First-principles data

compound	symmetry	theory	RPA cohesive energy [eV/atom]
trigonal Tc2 Zn1 Zr3	No. 164	the RPA on formation and cohesion (on r2SCAN's orbitals)	5.85